DFT results

LC-ωPBE gives Li2BaI4 (space group C2/m) a unit cell volume (Z = 2) of 588.9 Å³. PET-OMat-S (machine-learned potential) gives FePt2Ni (space group Cmmm) a unit cell volume (8 atoms) of 105.8 Å³ and a volume per atom of 13.23 Å³. LDA gives CuInSb (space group I4mm) a unit-cell volume of 123.0 Å³ and a number of atoms in the cell of 6. OFR2 gives Cr5Ta (space group P6/mmm) a volume of the unit cell of 76.75 Å³ and a number of atoms in the cell of 6. GGA-PBEsol gives YScInN3 (space group P3m1) a cell volume V (Z = 1) of 75.77 Å³. r²SCAN gives KHgSb (space group P4/nmm) a unit cell volume (Z = 2) of 195.5 Å³. r²SCAN predicts that YNi3ZnB (space group P6/mmm) has a unit cell volume of 152.5 Å³ and a number of formula units Z of 2. r²SCAN gives HfZr3Cu2 (space group P4mm) a unit-cell volume of 114.7 Å³ and a number of formula units Z of 1. HSE gives Ba3Ta2O8 (space group R-3m) a unit cell volume (hexagonal axes) of 686.8 Å³ and a number of atoms in the cell of 39. PET-OMAD-S (machine-learned potential) predicts that PbSnS2 (space group Pmmn) has a volume of the unit cell of 197.2 Å³, a number of formula units Z of 2 and a volume per atom of 24.65 Å³. r²SCAN predicts that Sr5Ag2 (space group C2/c) has a unit cell volume (28 atoms) of 1160 Å³. GGA-PBEsol predicts that Pd3Cd (space group P6_3/mmc) has a cell volume (8 atoms) of 124.5 Å³ and a volume per atom of 15.56 Å³. r²SCAN gives Zn2GeSiN4 (space group P2_1) a unit cell volume of 173.3 Å³, a number of atoms in the cell of 16 and a volume per atom of 10.83 Å³. SevenNet-0 (machine-learned potential) gives LiLa2AuO2Se2 (space group P-4m2) a unit cell volume (8 atoms) of 157.1 Å³. r2SCAN+rVV10 gives AgGeSb2 (space group R-3m) a cell volume V (hexagonal axes) of 615.1 Å³, a number of atoms in the cell of 24 and a volume per atom of 25.63 Å³. r²SCAN gives EuTi2Bi2O (space group P4/mmm) a unit cell volume of 136.3 Å³, a number of formula units Z of 1 and a volume per atom of 22.71 Å³. r²SCAN gives Cr2CoGe (space group F-43m) (remark: doubtful) a volume of the conventional unit cell (16 atoms) of 205.9 Å³. PET-MAD-S 1.6 (machine-learned potential) gives W2N (space group P-3m1) a unit-cell volume of 36.51 Å³ and a number of formula units Z of 1. r2SCAN+SOC gives LaRhAl4Si2 (space group P4/mmm) a unit cell volume (Z = 1) of 145.1 Å³. GGA-PBEsol predicts that Mg3MoN3 (space group Cmcm) has a unit-cell volume (Z = 4) of 322.3 Å³. GGA-PBEsol gives BeHg3Te4 (space group I-42m) a volume of the conventional unit cell (16 atoms) of 493.6 Å³. HISS gives YZrAg2 (space group Amm2) a cell volume V (8 atoms) of 180.4 Å³. PET-OMAD-S (machine-learned potential) gives Ag2Cu4Ir (space group Imm2) a volume of the unit cell of 186.7 Å³, a number of atoms in the cell of 14 and a volume per atom of 13.34 Å³. SevenNet-l3i5 (machine-learned potential) gives Na3LiB4O8 (space group P1) a volume of the unit cell of 203.1 Å³, a number of atoms in the cell of 16 and a volume per atom of 12.69 Å³.